Li2RhAl [F-43m, no. 216]
functional: r²SCAN
ε1 at 633 nm: -12
ε2 at 633 nm: 15

BaCu3P3 [Pm-3n, no. 223]
functional: r²SCAN
ε1 at 633 nm: -12
ε2 at 633 nm: 9.0

hcp Al
functional: r²SCAN
ε1 at 633 nm: -63
ε2 at 633 nm: 19

LaIr [Pnma, no. 62]
functional: r²SCAN
ε1 at 633 nm: 1.8
ε2 at 633 nm: 34